r²SCAN predicts that CaTiO3 (R-3c) has a volume of the unit cell (hexagonal axes, 30 atoms) of 336.3 Å³. PBEsol gives AgGeSiAsP2 (P1) a unit cell volume (Z = 2) of 248.7 Å³.